Q: What does HSE06 give for a (311) slab of spinel cadmium ferrite (Fd-3m) (outermost layer half a plane of O, subsurface Fe, from the bulk band edges)?
A: The valence band maximum below the vacuum level is 7.32 eV.

Q: What does r2SCAN give for ScCu6Si2 (P4/mmm)?
A: The absorption cross section per particle volume (C_abs/V) for a small sphere immersed in water, 400 to 700 nm is 19 μm²/μm³ and the absorption cross section per particle volume (C_abs/V) for a small sphere immersed in water, 700 to 1350 nm is 4.6 μm²/μm³.

Task: estimate the r2SCAN+rVV10 with HSE06 band edges result for trigonal Ge2Sb2Te5 (0001)/tetragonal GdVO4 (100) (remark: 4f levels left out).
Answer: valence-band edge of Ge2Sb2Te5 above that of GdVO4 3.82 eV and conduction-band edge of Ge2Sb2Te5 above that of GdVO4 -0.31 eV

Q: What does r2SCAN+U give for MgMnO(PO4) (Cc) (T = 600 K)?
A: The median MFP of heat-carrying phonons is 5.2 nm, the κ-weighted median phonon speed is 3.4 km/s and the median lifetime of the phonons responsible for heat conduction is 1.4 ps.

Q: What does r2SCAN+rVV10 give for Pm-3m TiTc(111) on Pnma TiSi(001)?
A: The work of separation is 4.82 J/m2, the shortest interfacial contact distance is 2.32 Å and the contact potential difference (CPD) is 0.254 eV.

Q: What does r2SCAN give for AgAl(SO4)2 (C2/m)?
A: The avg. Bader vol. (Ag) is 19.6 Å^3, the avg. Bader vol. (Al) is 3.2 Å^3, the avg. Bader vol. (S) is 3.4 Å^3 and the avg. Bader vol. (O) is 14.2 Å^3.

Task: estimate the r2SCAN result for Mg2Ga (P-62m).
Answer: width of the hyperbolic frequency range 0.00 eV and average interband ε₂ between 800 and 2500 nm 41

Task: estimate the r2SCAN+rVV10 result for amorphous Si0.74C0.2N0.06 (mass density 2.515 g cm⁻³) (remark: a learned potential made the glass).
Answer: pressure in the simulation cell -2.6 GPa

Task: estimate the r2SCAN result for CuScOTe (P4/nmm).
Answer: me* 1.50 m0

Task: estimate the r2SCAN result for In2C (P-3m1).
Answer: enthalpy of formation 0.78 eV per atom

Task: estimate the r2SCAN+rVV10 result for P63/mmc Ti2AlC(0001) on P43212 ZnP2(001).
Answer: shortest interfacial contact distance 2.44 Å and interface dipole 0.59 eV

Task: estimate the HSE06 with spin–orbit coupling result for holes in melilite-type Ba2MgGe2O7 (remark: The holes are so heavy that they may hop rather than move in bands, which the calculation assumes).
Answer: S at carrier concentration 1e+18 cm⁻³ and T = 900 K 879 uV/K, S at carrier concentration 1e+19 cm⁻³ and T = 900 K 681 uV/K, S at carrier concentration 1e+20 cm⁻³ and T = 900 K 483 uV/K and S at carrier concentration 1e+21 cm⁻³ and T = 900 K 285 uV/K